With r²SCAN+rVV10, we obtain for BaTaP [P4/nmm, no. 129] a DOS at the Fermi level of 0.31 per eV per atom.

Calculations on Y2Co2Si2C [C2/m] with DFT-r2SCAN yield a DOS at the Fermi level of 0.50 per eV per atom.

With DFT-r2SCAN, we obtain for Zr10RhSnSb4 [I422] a DOS at the Fermi level of 0.72 per eV per atom.

With DFT-r2SCAN, we obtain for Y3Ag4In2 [C2/m, no. 12] a DOS at the Fermi level of 0.55 per eV per atom.

With DFT-r2SCAN, we obtain for Ni3Pb2S2 [R-3m] a DOS at the Fermi level of 0.46 per eV per atom.

With DFT-r2SCAN, we obtain for LaNi2Si [R-3m, no. 166] a DOS at the Fermi level of 0.57 per eV per atom.

With DFT-r2SCAN, we obtain for La2MnRh3P4 [P-4m2, no. 115] a DOS at the Fermi level of 0.36 per eV per atom.

Calculations on SrLaPd2 [Amm2, no. 38] with DFT-r2SCAN yield a DOS at the Fermi level of 0.61 per eV per atom.